Computed values

## Zr$_4$MoC$_5$ (R$\bar{3}$m)
r2SCAN results
cell volume V (hexagonal axes): 372.9 Å³
number of atoms in the cell: 30

## DyCuAs$_2$ (P4/nmm)
PBEsol results
cell volume (Z = 2): 144.4 Å³

## Au$_3$Pd$_3$Sn$_2$ (Pm)
PBE results
unit-cell volume (Z = 1): 143.9 Å³

## ScInGaAlSe$_6$ (R3)
MS1 results
volume of the conventional unit cell (hexagonal axes): 746.1 Å³
number of atoms in the cell: 30

## Np$_2$BrCl$_7$ (P1)
r²SCAN+rVV10 results
volume of the unit cell: 254.6 Å³
number of formula units Z: 1

## Ta$_4$AlC$_3$ MAX phase
r²SCAN0 results
unit cell volume: 201.9 Å³
number of atoms in the cell: 16

## Sc$_2$S$_3$ (Fddd)
r2SCAN results
conventional cell volume: 1708 Å³
number of atoms in the cell: 80
volume per atom: 21.35 Å³

## Sr$_3$N$_2$H$_4$ (C2/m)
r2SCAN results
unit-cell volume: 263.9 Å³
number of formula units Z: 2

## MgScRhZn (F-43m)
PBEsol results
unit-cell volume (Z = 4): 259.9 Å³

## Be2ZnCu3 (P-3m1)
PET-OMAD-S (machine-learned potential) results
cell volume: 63.13 Å³
number of formula units Z: 1

## In$_{24}$V$_7$SbO$_{56}$ (Fmm2)
r2SCAN results
conventional cell volume: 4238 Å³
number of atoms in the cell: 352

## L21 Rh$_2$TiSn
r2SCAN results
cell volume V (16 atoms): 251.2 Å³